Computed values

- orthorhombic Al4PAs3 [Amm2, #38]: GFN1-xTB (tight binding) volume of the unit cell (16 atoms) 344.7 Å³
- monoclinic Cs2Hg3I8 [Cm, #8]: r2SCAN+D4 volume of the unit cell (Z = 2) 1204 Å³